Computed values

Within r2SCAN, KRh2SbP (I4mm) is found to have an electric field gradient Vzz at K of -1.08 ×10²¹ V/m², a η of the EFG at K of 0.00, an abs(CQ) for K of 1.57 MHz, a max. NQR freq. (K) of 0.787 MHz, an electric field gradient Vzz at Rh of 3.01 ×10²¹ V/m² and a η of the EFG at Rh of 0.45.
Sc4SiSe3 (No. 13) was studied in r2SCAN, where its electric field gradient Vzz at Si equals 0.46 ×10²¹ V/m² and its η of the EFG at Si equals 0.14.
TlMnCl3 (Pnma) was studied in r2SCAN+U, where its electric field gradient Vzz at Tl equals 3.65 ×10²¹ V/m², its η of the EFG at Tl equals 0.70, its electric field gradient Vzz at Mn equals 0.171 ×10²¹ V/m², its η of the EFG at Mn equals 0.29, its abs(CQ) for Mn equals 1.37 MHz and its max. NQR freq. (Mn) equals 0.403 MHz.
Rb2FeSbF6 (I4/mmm) was studied in r2SCAN+U, where its electric field gradient Vzz at Sb equals -73.8 ×10²¹ V/m², its η of the EFG at Sb equals 0.01, its abs(CQ) for Sb equals 968 MHz and its max. NQR freq. (Sb) equals 291 MHz.
Within r2SCAN+U, Na2Mn(SO4)2 (No. 15) is found to have an electric field gradient Vzz at Na of 0.96 ×10²¹ V/m², a η of the EFG at Na of 0.90, an abs(CQ) for Na of 2.42 MHz, a max. NQR freq. (Na) of 1.36 MHz, an electric field gradient Vzz at Mn of 3.96 ×10²¹ V/m² and a η of the EFG at Mn of 0.01.
ErPdSn (P-62m) was studied in r2SCAN, where its electric field gradient Vzz at Sn equals 9.03 ×10²¹ V/m² and its η of the EFG at Sn equals 0.62.
Ba2PtAg3Sn4 (No. 115) was studied in r2SCAN, where its electric field gradient Vzz at Ba equals -0.98 ×10²¹ V/m², its abs(CQ) for Ba equals 5.58 MHz and its max. NQR freq. (Ba) equals 2.79 MHz.
Sr8IrPd2 (C2/m) was studied in r2SCAN+rVV10, where its electric field gradient Vzz at Pd equals 5.78 ×10²¹ V/m², its η of the EFG at Pd equals 0.55, its abs(CQ) for Pd equals 92.3 MHz and its max. NQR freq. (Pd) equals 26.3 MHz.
Within r2SCAN+rVV10, cubic CsSnBr3 is found to have an electric field gradient Vzz at Cs of 0.00 ×10²¹ V/m², an electric field gradient Vzz at Sn of 0.00 ×10²¹ V/m², an electric field gradient Vzz at Br of 22.9 ×10²¹ V/m², a η of the EFG at Br of 0.00, an abs(CQ) for Br of 171 MHz and a max. NQR freq. (Br) of 85.4 MHz.
Within r2SCAN+rVV10, AcI2Cl (No. 63) is found to have an electric field gradient Vzz at Cl of -4.87 ×10²¹ V/m², a η of the EFG at Cl of 0.30, an abs(CQ) for Cl of 9.62 MHz and a max. NQR freq. (Cl) of 4.88 MHz.
Within r2SCAN, RbCoH3 (P63/mmc) is found to have an electric field gradient Vzz at Rb of 5.34 ×10²¹ V/m², a η of the EFG at Rb of 0.01, an abs(CQ) for Rb of 17.2 MHz, a max. NQR freq. (Rb) of 8.62 MHz and a η of the EFG at Co of 0.03.
Within r2SCAN, Mg2NH (I41/amd) is found to have an electric field gradient Vzz at Mg of -3.49 ×10²¹ V/m², a η of the EFG at Mg of 0.65, an abs(CQ) for Mg of 16.8 MHz, a max. NQR freq. (Mg) of 4.71 MHz, an electric field gradient Vzz at N of -0.42 ×10²¹ V/m² and a η of the EFG at N of 0.00.
tetragonal MnFeAs was studied in r2SCAN, where its electric field gradient Vzz at Mn equals -3.03 ×10²¹ V/m², its η of the EFG at Mn equals 0.00, its abs(CQ) for Mn equals 24.2 MHz, its max. NQR freq. (Mn) equals 7.25 MHz, its electric field gradient Vzz at Fe equals 1.06 ×10²¹ V/m² and its η of the EFG at Fe equals 0.52.
MoCrRh6 (No. 123) was studied in r2SCAN, where its electric field gradient Vzz at Mo equals -1.21 ×10²¹ V/m², its η of the EFG at Mo equals 0.00, its abs(CQ) for Mo equals 0.643 MHz, its max. NQR freq. (Mo) equals 0.193 MHz, its electric field gradient Vzz at Cr equals 0.11 ×10²¹ V/m² and its η of the EFG at Cr equals 0.00.
Within r2SCAN+rVV10, K2TlBiI6 (No. 146) is found to have an electric field gradient Vzz at Tl of 2.62 ×10²¹ V/m², a η of the EFG at Tl of 0.00, an electric field gradient Vzz at Bi of 0.178 ×10²¹ V/m², a η of the EFG at Bi of 0.00, an abs(CQ) for Bi of 1.81 MHz and a max. NQR freq. (Bi) of 0.302 MHz.
Cu12Zn3Ga (P4/mmm) was studied in r2SCAN, where its electric field gradient Vzz at Ga equals -0.39 ×10²¹ V/m², its η of the EFG at Ga equals 0.00, its abs(CQ) for Ga equals 1.60 MHz and its max. NQR freq. (Ga) equals 0.802 MHz.